When MnC18N5H16O4 [P-1] (+1.5% uniaxial strain along [001]) is calculated with RS-DDH, the largest spin moment on one atom is 3.445 μB.

We ran PBEsol+U on monoclinic CoB2O4 [C2/c] (remark: not the ground state) and found that its largest spin moment on one atom is 2.749 μB.

When monoclinic CsVAs2O7 [C2] is calculated with LAK, the largest spin moment on one atom is 1.859 μB.

When Rb2MnBr4 [I4/mmm] is calculated with PBEsol (remark: not the ground state), the largest spin moment on one atom is 4.484 μB.

When monoclinic calcium cadmium vanadium oxide CaCdVO4 [Cm] is calculated with mTASK, the largest spin moment on one atom is 1.159 μB.

When FeTiO3 [Pnma] (on the lattice of CdTiO3) is calculated with PBEsol, the largest spin moment on one atom is 3.622 μB. In the lab, unstrained FeTiO3 (ilmenite, R-3) shows an ordered moment of 4 μB (for Fe).

When monoclinic Ce2CuAgO2S2 [P2_1/m] (2 + 2 superlattice) is calculated with PBEsol, the largest spin moment on one atom is 0.722 μB.

When a neutral P vacancy in Na2Li2SrP2 [R-3m] (49-atom cell) is calculated with DD-r2SCANH, the largest spin moment on one atom is 0.019 μB.

We ran LDA on the cubic iron cobalt germanide Fe2CoGe (110) surface [F-43m] (4.0 Å film) and found that its largest spin moment on one atom is 2.552 μB.

When the monoclinic La2MnNiO6 (010) surface (10.8 Å film) is calculated with PBEsol, the largest spin moment on one atom is 2.618 μB.

We ran PBEsol+U+D3(BJ) on tetragonal NpOSe [P4/nmm] and found that its largest spin moment on one atom is 2.897 μB.

We ran LDA on rhombohedral manganese yttrium bismuth oxide Mn2YBiO6 [R3] (on the lattice of Mg2YBiO6) and found that its largest spin moment on one atom is 3.840 μB.